1. SrAl₂O₄ in Ama2: r²SCAN shifted to the HSE06 gap threshold energy for direct absorption of 1 per micrometer 6.43 eV, theoretical offset of the absorption onset above the band gap 0.87 eV, threshold energy for direct absorption of 10 per micrometer 6.98 eV, α_dir(589 nm) 0.00 per μm, ideal PCE at 0.5 μm absorber thickness (direct transitions only) 0.0 %
2. CaPd4Bi2 in P42/mnm: DFT (r2SCAN) Fermi-level DOS including spin-orbit effects 0.41 per eV per atom
3. Na2InPuBr6 in R3: r²SCAN+U site-resolved magnetic moment (Pu) 4.82 μ_B
4. BeAl₂SiN₄ in I4̄, temperature: 300, grain: 20: DFT (r2SCAN) lattice thermal conductivity along the c axis at 300 K (BTE, r2SCAN) 123.28 W/mK